Computed values

Q: What does r2SCAN give for Al2 Y1 Zr2 (P4/mbm, no. 127)?
A: The rigidity modulus is 62.5 GPa, the E is 153 GPa, the Poisson's ratio ν is 0.22, the D_calc is 4.91 g/cm^3, the bulk modulus −V(∂P/∂V) is 90.5 GPa and the universal elastic anisotropy index is 0.25.

Q: What does r2SCAN+U+rVV10 give for Al1 Gd1 Ge15 O48 Ti15 (R3, no. 146)?
A: The rigidity modulus is 31 GPa and the E is 78 GPa.

Task: estimate the r2SCAN result for N4 Nb1 Ti4 (I4/m, no. 87).
Answer: rigidity modulus 155 GPa and E 389 GPa

Task: estimate the r2SCAN result for Au1 Si1 (Cmcm, no. 63).
Answer: rigidity modulus 29.4 GPa, E 76.5 GPa, Poisson's ratio ν 0.30, D_calc 8.49 g/cm^3, bulk modulus −V(∂P/∂V) 29.6 GPa and universal elastic anisotropy index 7.9

Q: What does r2SCAN give for In3 Lu5 O1 (I4/mcm, no. 140)?
A: The rigidity modulus is 51.4 GPa, the E is 124 GPa, the Poisson's ratio ν is 0.21, the D_calc is 9.48 g/cm^3, the bulk modulus −V(∂P/∂V) is 70.9 GPa and the universal elastic anisotropy index is 0.28.

Task: estimate the r2SCAN result for Pt1 Rh1 Ta1 (Imm2, no. 44).
Answer: rigidity modulus 90.4 GPa, E 243 GPa, Poisson's ratio ν 0.35, D_calc 17.2 g/cm^3, bulk modulus −V(∂P/∂V) 258 GPa and universal elastic anisotropy index 1.6

Q: What does r2SCAN give for beta-Ti6Sn5?
A: The rigidity modulus is 62.4 GPa, the E is 158 GPa, the Poisson's ratio ν is 0.26, the D_calc is 6.90 g/cm^3, the bulk modulus −V(∂P/∂V) is 111 GPa and the universal elastic anisotropy index is 0.12.

Task: estimate the r2SCAN result for Eu2 Fe2 Li1 N3 (C2/c, no. 15).
Answer: rigidity modulus 52.5 GPa, E 131 GPa, Poisson's ratio ν 0.25, D_calc 6.76 g/cm^3, bulk modulus −V(∂P/∂V) 85.3 GPa and universal elastic anisotropy index 0.62

Q: What does r2SCAN+rVV10 give for La6AuSe5 (C2/m)?
A: The rigidity modulus is 33.5 GPa, the E is 86.9 GPa, the Poisson's ratio ν is 0.30, the D_calc is 6.92 g/cm^3, the bulk modulus −V(∂P/∂V) is 71.4 GPa and the universal elastic anisotropy index is 1.7.

Q: What does r2SCAN+rVV10 give for O4 Se1 Te1 (P21, no. 4)?
A: The rigidity modulus is 27 GPa and the E is 64 GPa.

Task: estimate the r2SCAN result for As1 Mg1 P1 Si1 (Cc, no. 9).
Answer: rigidity modulus 35 GPa and E 90 GPa

Task: estimate the r2SCAN result for HoCr2Al20 (Fd-3m).
Answer: rigidity modulus 57.3 GPa, E 143 GPa, Poisson's ratio ν 0.24, D_calc 3.65 g/cm^3, bulk modulus −V(∂P/∂V) 92.5 GPa and universal elastic anisotropy index 0.02